crystal, space group, case, method, cutoff frequency for 50% of the phonon heat transport [cm^-1], cutoff frequency for 90% of the phonon heat transport [cm^-1]
MgS2, Pa-3, at T = 300 K, r2SCAN, 97, 212